Within PBEsol, Hf3ZrZn2In2 in No. 107 is found to have a volume of the conventional unit cell (16 atoms) of 306.2 Å³.
Within PET-OMAD-S (machine-learned potential), Sc3In2GaN6 in No. 146 is found to have a volume of the conventional unit cell (hexagonal axes) of 504.5 Å³, a number of atoms in the cell of 36 and a volume per atom of 14.01 Å³.
UN2 in No. 225 was studied in r2SCAN, where its volume of the conventional unit cell equals 145.8 Å³ and its number of formula units Z equals 4.
HfMoN2 in P-3m1 was studied in LDA, where its volume of the conventional unit cell equals 42.01 Å³ and its number of formula units Z equals 1.